DFT results

- La2Ni4SnGe3 in P-4m2: r²SCAN reflectance (450 nm) 39 %, reflectance (550 nm) 46 %, reflectance (633 nm) 48 %, reflectance (650 nm) 48 %
- ZnBaGeSe4 (100) surface in Ama2: r²SCAN surface energy 0.43 J/m²
- Cu2SiSe3 in Cc: PET-OMat-S+D3(BJ) (machine-learned potential) volume 20.4 Å³ per atom
- CaNb4O11 (calcium niobium oxide) in P6322: r²SCAN (remark: signs depend on the cell's orientation) ions' part of the Pockels coefficient (r41) -2.15 pm/V
- Y2FeGaC (yttrium iron gallium carbide) in P4/mmm: r²SCAN plasma frequency 2.96 eV, rms Fermi velocity 3.95 ×10⁵ m/s, resistivity times mean free path 23.0 ×10⁻¹⁶ Ω m², lowest plasma frequency 2.95 eV, highest plasma frequency 3.00 eV, resistivity times mean free path along best axis 22.7 ×10⁻¹⁶ Ω m²
- tetragonal LaCuOS(001) on top of trigonal ZrSe2(0001): r2SCAN+rVV10 work of separation 0.748 J/m², shortest distance across 2.32 Å, interface dipole -0.975 eV
- YbSn intermetallic in P4/mmm, (001) slab, terminated by a half-occupied layer of Yb over Sn: r²SCAN work function 2.61 eV
- Dy6Cu16Al7 intermetallic in Fm-3m: r²SCAN hydrostatic bulk modulus 105 GPa
- La2IrPt3Sn4 intermetallic in P-4m2: r²SCAN unscreened plasma energy of free electrons 3.89 eV, least unscreened plasma energy over polarisations 2.32 eV, lowest plasmon 12.53 eV, plasmonic quality −ε1/ε2 at 633 nm 0.01, sunlight absorbed by an opaque piece 45 %, daylight through a 10 nm film 31 %
- Ca3Zn2Si3 (calcium zinc silicide) in Cmcm: r²SCAN unscreened plasma energy of free electrons 2.50 eV, least unscreened plasma energy over polarisations 1.58 eV, lowest plasmon 13.58 eV, sunlight absorbed by an opaque piece 54 %, daylight through a 10 nm film 25 %, width of hyperbolic range 0.13 eV
- La6Ir3Sn intermetallic in P21/m: r²SCAN bulk modulus 58 GPa
- WSe3 (tungsten selenide) in Pm-3m, biaxial ε∥ = +2.4%, (001) plane: GFN1-xTB (tight binding) lowest optical phonon at the zone centre (negative if imaginary) -76.15 cm⁻¹
- HfMnAl2 intermetallic in Cmcm: r²SCAN resistivity times mean free path along worst axis 33.0 ×10⁻¹⁶ Ω m², spin polarisation of current 29 %
- YRh2Al10 intermetallic in Cmcm: r²SCAN mean Bader charge (Y) 1.55 e, mean Bader charge (Rh) -4.69 e, mean Bader charge (Al) 0.78 e
- Nd2SnS5 (neodymium tin sulfide) in Pbam: r²SCAN bulk modulus 76 GPa
- Ca2Ag3La intermetallic in P4/mmm: PBEsol lowest optical phonon at the zone centre (negative if imaginary) 54.59 cm⁻¹